DFT results

Calculations on Ca4Ni3Cu (space group Pmm2) with r²SCAN yield a PDOS(EF) of calcium 3d orbitals per eV per atom of Ca of 0.26, a PDOS(EF) of nickel 3d orbitals per eV per atom of Ni of 0.57 and a PDOS(EF) of copper 3d orbitals per eV per atom of Cu of 0.067.